DFT results

Cu2Cl3 [Cc] | r²SCAN+U | nearest-neighbour Cu–Cl distance 2.19 Å
SrPd₂Bi₂ [No. 11] | r²SCAN+rVV10 | maximum ρλ over the transport axes 35.5 ×10⁻¹⁶ Ω m²
amorphous Zr₁₀.₆Ta₉Al₈.₇Hf₅O₆₆.₇ | r²SCAN+rVV10 (remark: a learned potential made the glass) | clamped-ion relative permittivity 4.20 | static dielectric constant ε0 18.5
Ca3GeN3 [R-3] | r²SCAN | Ca-site Vzz 3.65 ×10²¹ V/m² | electric field gradient asymmetry η at the calcium nucleus 0.74 | size of the Ca NMR quadrupolar coupling CQ 3.60 MHz | highest Ca NQR frequency 0.727 MHz | Ge-site Vzz -2.13 ×10²¹ V/m² | electric field gradient asymmetry η at the germanium nucleus 0.00